Computed values

orthorhombic Hf<sub>2</sub>ZrVO<sub>8</sub> (Cmmm); vdW-DF (remark: another spin order may be lower); total magnetic moment: 1.00 μB per formula unit
K3O (P63/mcm); r²SCAN+rVV10; total magnetic moment per formula unit: 0.00 μB